Compound; System; lab value; Functional; Static k value
sinoite (Si2ON2); -; static permittivity = 6.1 (ceramic, sintered with lithium oxide additive); HSE06; 5.9
Rh2O3(II)-type In2O3; -0.75% uniaxial strain along [010]; -; r2SCAN; 13.5